Simulation summary

## PtAuCuZn [Pmmm]
DFT-LDA results
volume of the conventional unit cell (Z = 1): 54.79 Å³
volume per atom: 13.70 Å³